First-principles data

cubic Tb4Sb3 in I-43d, dilute Si dopant / r²SCAN+rVV10 (remark: it replaces Sb; with a chemical potential of -2.51 eV for the replaced atom) / dissolution energy from the elemental solute: -1.59 eV
orthorhombic Gd3Ir(001) surface in Pnma, top layer 2 Gd, then Gd / DFT-r2SCAN / work function φ: 2.8 eV
SnCdSeTe in Pm, on the lattice of SnGeSeTe / DFT-HSE06 / softest optical mode frequency at q = 0 (negative if unstable): 25.07 cm^-1
alpha-NaFeO2-type SrHfN2 in R-3m, free carriers (electrons) / r²SCAN with spin–orbit coupling (remark: The undoped crystal's own electrons and holes change the coefficient by 10 μV/K or more up to 10¹⁸ per cm³ at 600 K and up to 10¹⁹ at 900 K, and the second set's often at heavier doping and lower temperature too. Those values hang on the gap, and on giving electrons and holes the same relaxation time. r2SCAN usually makes a gap too narrow. HSE06 gives these bands a gap of 1.13 eV) / peak τ-scaled power factor σS²/τ at room temperature: 9.6 ×10¹⁰ W/(m K² s) / peak τ-scaled power factor σS²/τ at 600 K: 26 ×10¹⁰ W/(m K² s) / peak τ-scaled power factor σS²/τ at 900 K: 47 ×10¹⁰ W/(m K² s)